Calculated properties

Formula; Space group; Theory; Result
1T-platinum disulfide; -; r2SCAN+rVV10 shifted to the HSE06 gap; "long-wavelength index of refraction 3.74; electronic dielectric constant 14.0; refractive index n (λ = 589 nm) 5.45; zero-frequency electronic birefringence Δn(0) 0.569; birefringence (λ = 589 nm) 1.177; energy at which direct absorption first reaches 1 per micrometre 1.62 eV"
CH₆N₈O₅; P2₁/m, #11; r2SCAN+rVV10 shifted to the HSE06 gap; "long-wavelength index of refraction 1.75; electronic dielectric constant 3.05; refractive index n (λ = 589 nm) 1.79; zero-frequency electronic birefringence Δn(0) 0.594; birefringence (λ = 589 nm) 0.653; νd 24"
BiRb₂F₆; P2₁/c, #14; r2SCAN shifted to the HSE06 gap; "long-wavelength index of refraction 1.52; electronic dielectric constant 2.30; refractive index n (λ = 589 nm) 1.54; zero-frequency electronic birefringence Δn(0) 0.014"
IrGaS; Pmn2₁, #31; r2SCAN shifted to the HSE06 gap + spin-orbit coupling; "long-wavelength index of refraction 3.95; electronic dielectric constant 15.6; refractive index n (λ = 589 nm) 4.58; zero-frequency electronic birefringence Δn(0) 0.368; birefringence (λ = 589 nm) 0.186; energy at which direct absorption first reaches 1 per micrometre 1.31 eV"
C₂H₁₀AlN; P2₁/c, #14; r2SCAN+rVV10 shifted to the HSE06 gap; "long-wavelength index of refraction 1.58; electronic dielectric constant 2.49; refractive index n (λ = 589 nm) 1.60; zero-frequency electronic birefringence Δn(0) 0.035; birefringence (λ = 589 nm) 0.038; νd 44"
Ba₂Cs₂TeO₆; C2/m, #12; r2SCAN shifted to the HSE06 gap; "long-wavelength index of refraction 1.76; electronic dielectric constant 3.10; refractive index n (λ = 589 nm) 1.79; zero-frequency electronic birefringence Δn(0) 0.037; birefringence (λ = 589 nm) 0.038; νd 36"
ScVO₈Se₂; P2₁/c, #14; r2SCAN shifted to the HSE06 gap; "long-wavelength index of refraction 2.01; electronic dielectric constant 4.03; refractive index n (λ = 589 nm) 2.07; zero-frequency electronic birefringence Δn(0) 0.125; birefringence (λ = 589 nm) 0.144; νd 23"
monoclinic lanthanum disulfide; -; r2SCAN shifted to the HSE06 gap; "long-wavelength index of refraction 2.72; electronic dielectric constant 7.39; refractive index n (λ = 589 nm) 2.98; zero-frequency electronic birefringence Δn(0) 0.276; birefringence (λ = 589 nm) 0.450; energy at which direct absorption first reaches 1 per micrometre 2.70 eV"
Cr₃InTe₃; P6₃/m, #176; r2SCAN shifted to the HSE06 gap; "long-wavelength index of refraction 3.64; electronic dielectric constant 13.3; refractive index n (λ = 589 nm) 3.47; zero-frequency electronic birefringence Δn(0) 0.170; birefringence (λ = 589 nm) 0.019; energy at which direct absorption first reaches 1 per micrometre 1.10 eV"
AuAg₃SeS; I2₁3, #199; r2SCAN shifted to the HSE06 gap; "long-wavelength index of refraction 3.23; electronic dielectric constant 10.4; refractive index n (λ = 589 nm) 3.40; energy at which direct absorption first reaches 1 per micrometre 1.18 eV; calculated optical absorption onset relative to Eg 0.18 eV; energy at which direct absorption first reaches 10 per micrometre 1.75 eV"
PdRbCsBr₄; Pmmm, #47; r2SCAN+rVV10 shifted to the HSE06 gap; "long-wavelength index of refraction 1.78; electronic dielectric constant 3.17; refractive index n (λ = 589 nm) 1.84; zero-frequency electronic birefringence Δn(0) 0.229; birefringence (λ = 589 nm) 0.285; energy at which direct absorption first reaches 1 per micrometre 3.56 eV"
Ag3UBr2Cl6; C2/m; r2SCAN+U shifted to the HSE06 gap; "long-wavelength index of refraction 2.01; electronic dielectric constant 4.04; refractive index n (λ = 589 nm) 2.33; zero-frequency electronic birefringence Δn(0) 0.122; birefringence (λ = 589 nm) 0.308; energy at which direct absorption first reaches 1 per micrometre 1.97 eV"